| Formula | Space group | Method | Result |
|---|---|---|---|
| Si2V3 | P4/mbm, tetragonal | DFT-r2SCAN | volume of the unit cell (10 atoms) 129.7 Å³ |
| ordered In0.25Al0.75Sb0.5As0.5 | R3m, rhombohedral | DFT-HSE06 | volume of the unit cell (hexagonal axes) 658.4 Å³; number of atoms in the cell 24 |
| CdMgSe4Zn2 | P-42m, tetragonal | PET-OMat-S (machine-learned potential) | volume of the unit cell 207.5 Å³; number of formula units Z 1 |
| K2NaSb | F-43m, cubic | r2SCAN+rVV10 | volume of the unit cell 518.1 Å³; number of atoms in the cell 16; volume per atom 32.38 Å³ |
| GaInSe2Te | P3m1, trigonal | DFT (LDA) | volume of the unit cell 362.8 Å³; number of atoms in the cell 15 |
| Sc2InN3 | C2/m | MACE-MPA-0 (machine-learned potential) | volume of the unit cell 286.4 Å³; number of formula units Z 4 |
| Au3InSn2 | P-6m2, hexagonal | HISS | volume of the unit cell 134.8 Å³; number of formula units Z 1 |
| Cs2GeI6Pb | Fm-3m, cubic | PET-OMat-S+D3(BJ) (machine-learned potential) | volume of the unit cell (Z = 4) 1817 Å³ |
| strontium dichloride | P-3m1, trigonal | rev-vdW-DF2 | volume of the unit cell 93.83 Å³; number of atoms in the cell 3 |
| CuNiZn2 | P4/mmm, tetragonal | DFT (LDA) | volume of the unit cell 46.36 Å³; number of formula units Z 1 |
| Al2NiO8Pt | Pmmm, orthorhombic | TPSS | volume of the unit cell 115.5 Å³; number of atoms in the cell 12 |
| AgSc2Zn | Cmcm, orthorhombic | r2SCAN+D3(BJ)-ATM | volume of the unit cell (16 atoms) 303.5 Å³ |
| Ni5Pt5V2 | C2/m, monoclinic | DFT-r2SCAN | volume of the unit cell (24 atoms) 310.8 Å³ |
| MoSi6TaW | Fmm2, orthorhombic | DFT-r2SCAN | volume of the unit cell (36 atoms) 495.0 Å³ |
| anatase-type zirconium(IV) oxide | I41/amd, tetragonal | DFT-r2SCAN | volume of the unit cell (12 atoms) 172.3 Å³ |
| RuSbTe4 | Pca21, orthorhombic | r2SCAN+rVV10 | volume of the unit cell (72 atoms) 1981 Å³ |
| A15 triniobium aluminide | - | PET-MAD-S 1.6 (machine-learned potential) | volume of the unit cell 140.1 Å³; number of atoms in the cell 8; volume per atom 17.52 Å³ |
| M-gadolinium orthotantalate | - | CHGNet 0.3.0 (machine-learned potential) | volume of the unit cell (24 atoms) 311.5 Å³ |
| lead monotelluride | P-6m2, hexagonal | DFT-PBEsol | volume of the unit cell 67.43 Å³; number of atoms in the cell 2 |
| ordered GaSe0.5S0.5 | P3m1, trigonal | PBE+D3(BJ) | volume of the unit cell 184.7 Å³; number of atoms in the cell 8 |
| Ba3Se4Zn | R-3c, rhombohedral | AM05 | volume of the unit cell (hexagonal axes) 1546 Å³; number of atoms in the cell 48 |
| C3Ge8Si5 | R3m, rhombohedral | DFT-r2SCAN | volume of the unit cell (hexagonal axes, 48 atoms) 856.7 Å³; volume per atom 17.85 Å³ |
| C2GeTi3 MAX phase | - | B3LYP | volume of the unit cell 149.9 Å³; number of atoms in the cell 12 |
| NiAs-type PtSb | - | DFT-PBEsol | volume of the unit cell (4 atoms) 82.38 Å³ |
| columbium | Fddd, orthorhombic | DFT-PBEsol | volume of the unit cell 142.7 Å³; number of atoms in the cell 8; volume per atom 17.84 Å³ |
| Cd4As3P5 | P2 | DFT (LDA) | volume of the unit cell (12 atoms) 262.6 Å³ |
| Cs2FeAsI | Ima2 | DFT (LDA) | volume of the unit cell (Z = 4) 688.2 Å³ |
| antifluorite dicalcium silicide | - | DFT-PBEsol | volume of the unit cell (Z = 4) 359.5 Å³ |
| AlBr2N2Nb | Pm, monoclinic | vdW-DF-cx | volume of the unit cell 104.4 Å³; number of atoms in the cell 6 |
| LiMo3C2O2 | P63/mmc | DFT-r2SCAN | volume of the unit cell 155.7 Å³; number of formula units Z 2 |
| CaGa3 | Pm-3m, cubic | DFT-r2SCAN | volume of the unit cell (4 atoms) 78.92 Å³ |
| ordered Ga0.875Al0.125N | P3m1, trigonal | r2SCAN+rVV10 | volume of the unit cell (16 atoms) 178.9 Å³; volume per atom 11.18 Å³ |